DFT results

Compound; Symmetry; Method; Remark; Result
Sc₃AsSe₆; P1̄, #2; r2SCAN+rVV10; -; magnetic moment per formula unit 0.00 μB
TlUF6; R-3; HSE06; another spin order may be lower; magnetic moment 1.00 μB per formula unit
LiAgGa2S4; Pmn21; r2SCAN; -; total spin moment per formula unit 0.00 μB
Au₇Co; Fm3̄m, #225; PBEsol; not the ground state; net magnetic moment per formula unit 1.66 μB
SrNbVO₆; P2₁2₁2, #18; r2SCAN; -; net moment 0.00 μB per formula unit
Sc₂GaTe; P6₃/mmc, #194; LDA; -; magnetic moment 0.00 μB/formula unit
MoGaGe; Fdd2; r2SCAN; -; magnetic moment 0.00 μB per formula unit
FeAuZn; P4/nmm, #129; PBEsol; other calculations of this phase find no net moment; total spin moment 2.09 μB/formula unit